Computed values

KLiBeH4 [P63] by DFT (r2SCAN) => total magnetic moment 0.00 μB per formula unit